Computed values

Calculations on tetragonal GdCoSi3 (I4mm) with r2SCAN yield a net magnetic moment of 0.00 μB/atom.